Computed values

In the lab, unstrained Fe (Im-3m) shows a band gap of 0 eV (a metal, no gap). According to PBEsol, alpha-iron ((110) biaxial strain, ε = +2%) has a computed band gap of 0.00 eV.
At the r2SCAN level, KCaNb2O6F (Imma) shows an electron effective mass of 0.86 m_e.
At the r²SCAN with HSE06 band edges level, the point defect F_O in alpha-magnesium pyrovanadate (at (0.32, 0.63, 0.65) on a 4e lattice site) (remark: further charges may be stable) shows a unpaired electrons (charge +1) of 0.00 and a unpaired electrons (charge 0) of 1.
According to r²SCAN+U, Fe6O7F5 (C2) has an energy above hull of 48 meV/atom and a density of 4.58 g/cm³.
According to PBEsol, sodium aluminum molybdate (P-3m1) has a bulk modulus of 52 GPa.
At the r²SCAN + SOC level, n-type conduction in silicon diselenide (I4/mcm) shows a Seebeck coefficient at 300 K (doping 1e+18 per cm³) of -424 μV/K, a Seebeck coefficient at 300 K (doping 1e+19 per cm³) of -231 μV/K, a Seebeck coefficient at 300 K (doping 1e+20 per cm³) of -79 μV/K and a Seebeck coefficient at 300 K (doping 1e+21 per cm³) of -60 μV/K.
At the r2SCAN level, ZnGa11 (P6/mmm) shows a volume of 17.9 Å³/atom.
According to r2SCAN, G-type lanthanum disilicate has a computed least direct gap of 5.54 eV.
According to r2SCAN, LaCu2Al10 (Fmmm) has a plasma frequency of 5.99 eV, a rms Fermi velocity of 7.76 ×10⁵ m/s, a resistivity times mean free path of 11.6 ×10⁻¹⁶ Ω m², a lowest plasma frequency of 4.63 eV, a highest plasma frequency of 7.13 eV and a resistivity times mean free path along best axis of 8.64 ×10⁻¹⁶ Ω m².
According to r2SCAN, AgZn4In (F-43m) has an interband ε2 (3 eV) of 7.5 and an interband ε2 (5 eV) of 1.9.
At the r2SCAN level, KSiNH4F14 (P1) shows a formation energy of -1.91 eV/atom.
According to r2SCAN, HfAuAl (P-6m2) (remark: metallic, and in good metals electrons carry most of the heat) has a bulk over shear modulus of 1.96, a longitudinal sound speed of 4.45 km/s, a transverse sound speed of 2.45 km/s, a mean sound speed of 2.73 km/s, a Debye temperature of 310 K and a minimum lattice thermal conductivity of 0.76 W/(m K).
At the r²SCAN+U level, CrSbO4 (P21/c) shows a distance to the next valence band of its spin of 0.00 eV.
At the r2SCAN level, Pd8AlGe2 (Immm) shows a permittivity at 633 nm (ε1) of -6.6 and a permittivity at 633 nm (ε2) of 22.
At the r2SCAN level, lutetium(III) selenide (P2_1/m) shows an energy relative to the R-3c structure of 70.96 meV/atom.
According to r2SCAN, 4H-silicon carbide (P6_3mc) has a largest Pockels coefficient of 0.30 pm/V, a largest n3r of 5.09 pm/V and a largest n3r over the permittivity along the field of 0.52 pm/V.